| Compound | Symmetry | experiment | Functional | Result |
|---|---|---|---|---|
| Mg2Ag5Zn2 | P-6m2, hexagonal | - | r2SCAN | avg. Bader charge (Mg) 1.58 e; avg. Bader charge (Ag) -0.64 e; avg. Bader charge (Zn) 0.01 e |
| Sc2Co2Ga3 | C2/m, monoclinic | - | r2SCAN | shear modulus 55.9 GPa; Young's modulus E 144 GPa; Poisson's ratio ν 0.29; mass per unit volume 6.44 g cm⁻³; bulk modulus B 111 GPa; universal anisotropy index (5G_V/GR + KV/KR − 6) 0.78 |
| TaTiGe | Fmmm | - | r2SCAN+SOC | average DOS within approximately ±0.2 eV of the Fermi level 0.586 states/eV per atom |
| β-quartz GeO2 | P6222, hexagonal | GeO2 (phase not stated): cohesive energy 5.01 eV per atom (heats of formation); GeO2 (rutile structure, P42/mnm): density 6.279 g/cm³ (298 K) | r2SCAN | energy above the ground-state hull 134 meV atom⁻¹; cohesive energy per atom 4.87 eV atom⁻¹; mass per unit volume 3.55 g cm⁻³ |
| Hf3Cu4 (112) surface | I4/mmm, tetragonal | - | r2SCAN | surface energy per unit area 2.00 J m⁻² |
| ordered NaTa0.5Nb2.5O8 | P1, triclinic | - | HSE06 | calculated smallest direct gap 4.504 eV |
| ordered In0.25Ga0.75P0.25Sb0.5As0.25 | Pmm2, orthorhombic | - | LDA | formation energy -0.16 eV atom⁻¹ |
| La2ScSn2 | Immm, orthorhombic | - | r2SCAN | maximum sphere-projected spin moment 0.35 Bohr magnetons |